Computed values

## BN (boron nitride) [P-6m2, #187]
GFN1-xTB (tight binding) results
unit cell volume: 37.02 Å³
number of formula units Z: 2
volume per atom: 9.256 Å³

## ordered Hf0.75Ti0.25O2 [P-43m, #215]
PBEsol results
unit cell volume: 126.1 Å³
number of atoms in the cell: 12

## CrY2SrN4 [Cmcm, #63]
r²SCAN results
unit cell volume: 472.6 Å³
number of formula units Z: 4

## C7H10O5 [P21]
rVV10 results
unit cell volume: 381.1 Å³
number of formula units Z: 2

## Sc3Zr4MoN8 [I4/mmm]
r²SCAN results
unit cell volume: 368.6 Å³
number of atoms in the cell: 32

## Ag2S [Fm-3m]
PBEsol results
unit cell volume (12 atoms): 226.3 Å³
volume per atom: 18.86 Å³

## NiCo2 [P-3m1, #164]
EAM (force field) results
unit cell volume: 33.22 Å³
number of formula units Z: 1
volume per atom: 11.07 Å³

## GaInSc2O6 [P-3m1, #164]
r²SCAN results
unit cell volume: 121.9 Å³
number of atoms in the cell: 10